{"compound": "Ag2 Au1 Ba1", "space_group": "R-3m", "method": "r2SCAN meta-GGA", "DOS at EF with SOC [per eV per atom]": 0.41}
{"compound": "Cu2 Ge1 Hg1 S1 Se3", "space_group": "Cm", "method": "r2SCAN meta-GGA", "DOS at EF with SOC [per eV per atom]": 0.00}
{"compound": "Pd3 Te1", "space_group": "I-4", "method": "r2SCAN meta-GGA", "DOS at EF with SOC [per eV per atom]": 0.35}
{"compound": "Ge4 Hf1 Ni2 Zr1", "space_group": "P4mm", "method": "r2SCAN meta-GGA", "DOS at EF with SOC [per eV per atom]": 0.55}
{"compound": "Au2 In3 Mg3", "space_group": "P-62m", "method": "r2SCAN meta-GGA", "DOS at EF with SOC [per eV per atom]": 0.33}
{"compound": "Pt12 Ta1 Y3", "space_group": "P4/mmm", "method": "r2SCAN meta-GGA", "DOS at EF with SOC [per eV per atom]": 0.47, "cohesive energy per atom with spin-orbit coupling (SOC) [eV atom⁻¹]": 6.05}
{"compound": "Ir1 La1 N1 Si1", "space_group": "P4/nmm", "method": "r2SCAN meta-GGA", "DOS at EF with SOC [per eV per atom]": 0.27, "cohesive energy per atom with spin-orbit coupling (SOC) [eV atom⁻¹]": 6.32}
{"compound": "Ta4Nb3Ru", "space_group": "P4/mmm", "method": "r2SCAN meta-GGA", "DOS at EF with SOC [per eV per atom]": 0.94, "cohesive energy per atom with spin-orbit coupling (SOC) [eV atom⁻¹]": 7.05}
{"compound": "Co2 N1 Ta4", "space_group": "Fd-3m", "method": "r2SCAN meta-GGA", "DOS at EF with SOC [per eV per atom]": 0.50, "cohesive energy per atom with spin-orbit coupling (SOC) [eV atom⁻¹]": 6.90}
{"compound": "S2 Sb5 Se5", "space_group": "C2/m", "method": "r2SCAN+rVV10", "DOS at EF with SOC [per eV per atom]": 0.19}
{"compound": "K2Ni2USe4", "space_group": "P-1", "method": "r2SCAN meta-GGA", "DOS at EF with SOC [per eV per atom]": 0.29}
{"compound": "TaMoC", "space_group": "P3m1", "method": "r2SCAN meta-GGA", "DOS at EF with SOC [per eV per atom]": 0.34}
{"compound": "Mg4IrSn", "space_group": "P-1", "method": "r2SCAN meta-GGA", "DOS at EF with SOC [per eV per atom]": 0.32}
{"compound": "O1 Pt1", "space_group": "P4_2/mmc", "method": "r2SCAN meta-GGA", "DOS at EF with SOC [per eV per atom]": 0.10, "cohesive energy per atom with spin-orbit coupling (SOC) [eV atom⁻¹]": 4.38}
{"compound": "Ag2 Cl8 Li1 Np1", "space_group": "P2/m", "method": "r2SCAN+rVV10", "DOS at EF with SOC [per eV per atom]": 0.29}
{"compound": "Au4 Ca5 Ge1", "space_group": "P4/mmm", "method": "r2SCAN meta-GGA", "DOS at EF with SOC [per eV per atom]": 0.57}